Simulation summary

compound & space group & system & method & result \\
\hline
NiPd8Ag2 & C2/m & - & r²SCAN & μ_0M 0.22 T; degree of spin polarisation at the Fermi energy -46 % \\
BYF (BaY2F8) & C2/m & - & r²SCAN & bulk modulus B_0 89 GPa \\
RuVAs & P-62m & - & GGA-PBEsol & shear modulus μ 91 GPa; modulus of elasticity 239 GPa \\
Al2PtOsY2 & Pmc21 & (0 1 0) surface plane & r²SCAN & surface energy per unit area 1.50 J/m2 \\
YLiSiO4 & P21/c & - & r²SCAN & lithium phonon band centre 391 cm^-1; yttrium phonon band centre 197 cm^-1; silicon phonon band centre 590 cm^-1; oxygen phonon band centre 483 cm^-1 \\
NiCoY2C & P4/mmm & - & r²SCAN & shear modulus μ 58.6 GPa; modulus of elasticity 150 GPa; Poisson ratio 0.28; density ρ 5.93 g/cm3; bulk modulus 112 GPa; universal anisotropy factor A_U 1.9 \\
SnAg2BaSe4 & I222 & H_i & r2SCAN+rVV10 with HSE06 band edges & charge-state transition level (0/−) referenced to the VBM 0.03 eV; charge-state transition level (0/−) under the CBM 0.83 eV \\
La3Ru2Ga7 & Cmmm & - & r²SCAN & ρλ figure of merit along the worst transport axis 34.8 ×10⁻¹⁶ Ω m² \\